{"compound": "Rb₄C₁₂(CN₂)", "space_group": "P2/m", "system": "species: N2 Rb", "method": "r2SCAN+rVV10", "N₂ release energy [eV per molecule]": 2.96, "mass loss as N₂ in the first decomposition step [%]": 5.3, "energy to give off solid Rb [eV per Rb atom]": 0.24, "first-step mass loss due to Rb release [%]": 15.4}